Calculated properties

According to r²SCAN and r²SCAN+rVV10, Sb6O5F8 in P1, triclinic has a wavenumber of the highest-lying longitudinal polar phonon of 812 cm⁻¹.
At the DFT (PBEsol) level, Au2Ag2SnBi in I4mm shows an elastic stiffness c33 of 128.4 GPa, an elastic stiffness c44 of 29.99 GPa, a Poisson's ratio ν_H in the Hill approximation of 0.377, a polycrystalline P-wave velocity of 3.258 km s⁻¹, a polycrystalline transverse sound velocity of 1.446 km s⁻¹ and a Debye temperature (elastic) of 177.1 K.
According to r2SCAN meta-GGA, the neutral Al vacancy (V_Al) in Al2GeSe in I-42d, tetragonal has a M_tot(with vacancy) − M_tot(pristine) of 1 μB.
According to r²SCAN with HSE06 band edges, Mg on Al's site in kyanite (Al2SiO5) in P-1 (site 2i at 0.45 0.7 0.7) (remark: further charges may be stable) has an acceptor level (1−/0) above E_v of 1.49 eV and an acceptor level (1−/0) below E_c of 6.21 eV.
According to r²SCAN+rVV10, Cd3AsBrCl2 in Pm, monoclinic has an electron mass parallel to the b-axis of 0.16 mₑ, an effective electron mass at 6° to the c direction of 0.21 mₑ and an effective mass of conduction electrons along a direction inclined 6° to the reciprocal lattice vector a* of 0.26 mₑ.
According to r2SCAN meta-GGA, Y2Co17H3 in R-3m, rhombohedral has a formation energy of -0.09 eV/atom.
At the r2SCAN meta-GGA level, Fe3SnSi in P4/nmm shows a mass per unit volume of 7.37 g/cm3, a decomposition energy ΔE_d (compound minus competing phases) of 76 meV/atom, a cohesive energy per atom of 4.48 eV/atom and a DOS(E_F) of 0.60 per eV per atom.
According to r2SCAN meta-GGA, ScAuZn11 in C2/m, monoclinic has an elastic stiffness constant C46 of 2.4 GPa.